Calculated properties

At the r2SCAN meta-GGA level, tetragonal Mg2FeNi5B2 [P4/mbm, No. 127] shows a μ0M of 0.44 T and a degree of spin polarisation at the Fermi energy of -23 %.
At the r2SCAN meta-GGA level, trigonal RbAgRuF6 [P312, No. 149] shows a μ0M of 0.14 T.
According to r2SCAN+U, tetragonal BaMg30CrO32 [P4/mmm, No. 123] has a μ0M of 0.074 T.
According to r2SCAN meta-GGA, rhombohedral EuMo6S8 [R-3, No. 148] has a μ0M of 0.25 T and a degree of spin polarisation at the Fermi energy of 32 %.
At the r2SCAN+U level, rhombohedral CsIn2NpBr6 [R3, No. 146] shows a μ0M of 0.11 T.
At the r2SCAN meta-GGA level, orthorhombic U2Os2Zn [Immm, No. 71] shows a μ0M of 0.33 T and a degree of spin polarisation at the Fermi energy of 58 %.
At the r2SCAN meta-GGA level, rhombohedral Eu3Lu2Sb3O14 [R-3m, No. 166] shows a μ0M of 0.78 T and a degree of spin polarisation at the Fermi energy of 97 %.
At the r2SCAN+U level, monoclinic CrVO4 (chromium(III) vanadate) [C2/m, No. 12] shows a μ0M of 0.51 T.
At the r2SCAN+rVV10 level, orthorhombic Y5Sn2Sb2 [Cmce, No. 64] shows a μ0M of 0.050 T and a degree of spin polarisation at the Fermi energy of 59 %.
At the r2SCAN+U level, monoclinic BaZnNiF7 [P2_1/c, No. 14] shows a μ0M of 0.092 T.
According to r2SCAN meta-GGA, C14 MgCo2 has a μ0M of 0.94 T and a degree of spin polarisation at the Fermi energy of -61 %.
At the r2SCAN+U level, monoclinic Na2LiCrF6 [P2_1/c, No. 14] shows a μ0M of 0.32 T.